Simulation summary

1. tetragonal Pd9Ni2Se (palladium nickel selenide) (space group P4/mmm, No. 123): MACE-MPA-0 (machine-learned potential) lowest optical phonon at the zone centre (negative if imaginary) -55.19 cm⁻¹
2. NbSi2 (space group Cmcm), +1.2% biaxial strain in the (001) plane: DFT-r2SCAN lowest optical phonon at the zone centre (negative if imaginary) 102.6 cm⁻¹